Computed values

compound	symmetry	system	method	remark	electronic specific heat coefficient [mJ/(mol K²)]	expt.
Y₂FeGa₆	Fm-3m	-	PBEsol+DMFT	doubtful: differences from other cells or methods may come from unequal k-meshes, smearings or other settings	29.637	-
PtV₂Te₆	C2/m	two-dimensional (2D) nanosheet, number of layers: 2	PBEsol+DMFT	-	72.567	-
Ti3AlN	Pm-3m	+3.6% uniaxial strain along [001]	PBEsol+DMFT	-	8.595	-
Nb₂TaRh	P4/mmm	-	PBEsol+DMFT	-	9.536	-
RhCo₂Ir₂Al₅	P4/mmm	-	PBEsol+DMFT	-	13.01	-
V₂CrFe	Fm-3m	-	PBEsol+DMFT	-	4.548	-
HfNb₂B₄	Immm	-	PBEsol+DMFT	-	2.681	-
La₂Rh₃Al	R-3m	-	PBEsol+DMFT	-	5.796	-
Sr₂Rh₂Co	Immm	-	PBEsol+DMFT	-	103.30	-
Sr₂PdPtAs₂	Pc	-	PBEsol+DMFT	-	5.610	-
BaRu₂AsP	I4mm	-	PBEsol+DMFT	-	4.615	-
Zr3Fe2Ir	P4/mmm	(110) surface, 9.0 Å film	PBEsol+DMFT	-	30.258	-
Ni5Ge	Cmme	-	PBEsol+DMFT	-	27.798	-
Mg₂RuGa₃	R-3m	-2% isotropic strain within the (0001) plane	PBEsol+DMFT	-	5.088	-
HfV₂N	P4/nmm	-	PBEsol+DMFT	-	12.396	-
HfTaNbC₃	Imm2	-	PBEsol+DMFT	-	4.284	-
Hf₂TiW₃C₂	P3m1	+2.25% isotropic strain within the (0001) plane	PBEsol+DMFT	-	20.952	-
Ti₆O	P-31m	uniaxial strain ∥ [0001]: +1%	PBEsol+DMFT	-	13.993	-
Ti₂Pt₃	Immm	-	PBEsol+DMFT	-	12.385	-
LaFe(11-20)	R-3m	slab thickness = 5.9 Å	PBEsol+DMFT	-	29.58	-
TiBrI₂	Ama2	uniaxial strain ∥ [010]: +2%	PBEsol+DMFT	-	53.72	-
BaLaCuO₄	I4mm	-	PBEsol+DMFT	-	5.894	-
FeMo₅Ge₂	P-4m2	-	PBEsol+DMFT	-	28.384	-
LaScPd₂In₂	P-3m1	-	PBEsol+DMFT	-	10.218	-
Hf₂CrSi₂	P4/mbm	-	PBEsol+DMFT	-	7.445	-
Cd2LaRh	Cmcm	+1% uniaxial strain along [010]	PBEsol+DMFT	-	5.808	-
Pd2PtSn	P4/mmm	-	PBEsol+DMFT	-	1.832	-
BaLa2Co	R3m	-	PBEsol+DMFT	-	9.392	-
WRu₂Ni	P4/mmm	uniaxial strain ∥ [001]: -2%	PBEsol+DMFT	-	6.376	-
Nb₂NiAl₃	P6₃/mmc	-	PBEsol+DMFT	-	4.662	-
ZrV₂N₄	Cmcm	-	PBEsol+DMFT	-	8.246	-
Ti₂AlC	R-3m	-0.5% isotropic strain within the (11-20) plane	PBEsol+DMFT	-	3.576	unstrained Ti2AlC (MAX phase, P63/mmc): Sommerfeld coefficient = 4.6 mJ/(mol K²) (low-temperature heat capacity)